## Mn3(BO3)2 (manganese orthoborate) (Pnnm), (011) face
the study of adsorption in HSE06+D4 (starting from r2SCAN's structures) results
OH adsorption energy (HSE06+D4): 0.20 eV